r2SCAN with spin–orbit coupling predicts that electrons in Ba2MgBi2 in Cmc21 (remark: The undoped crystal's own electrons and holes change the coefficient by 10 μV/K or more up to 10¹⁸ per cm³ at 600 K and up to 10¹⁹ at 900 K, and the second set's often at heavier doping and lower temperature too. Those values hang on the gap, and on giving electrons and holes the same relaxation time. r2SCAN usually makes a gap too narrow. HSE06 gives these bands a gap of 0.47 eV) has a thermopower at 600 K for a doping level of 1e+18 cm⁻³ of -441 uV/K, a thermopower at 600 K for a doping level of 1e+19 cm⁻³ of -298 uV/K, a thermopower at 600 K for a doping level of 1e+20 cm⁻³ of -128 uV/K and a thermopower at 600 K for a doping level of 1e+21 cm⁻³ of -50 uV/K.
HSE06 with spin–orbit coupling gives electrons in PtGeSe in Pca21 a thermopower at 600 K for a doping level of 1e+18 cm⁻³ of -481 uV/K, a thermopower at 600 K for a doping level of 1e+19 cm⁻³ of -291 uV/K, a thermopower at 600 K for a doping level of 1e+20 cm⁻³ of -135 uV/K and a thermopower at 600 K for a doping level of 1e+21 cm⁻³ of -61 uV/K.
HSE06 with spin–orbit coupling gives holes in diselenium pentoxide (Se2O5) in P21/c a thermopower at 600 K for a doping level of 1e+18 cm⁻³ of 705 uV/K, a thermopower at 600 K for a doping level of 1e+19 cm⁻³ of 507 uV/K, a thermopower at 600 K for a doping level of 1e+20 cm⁻³ of 311 uV/K and a thermopower at 600 K for a doping level of 1e+21 cm⁻³ of 135 uV/K.
HSE06 with spin–orbit coupling gives holes in LaAuSb2 in P4/nmm a thermopower at 600 K for a doping level of 1e+21 cm⁻³ of -32 uV/K.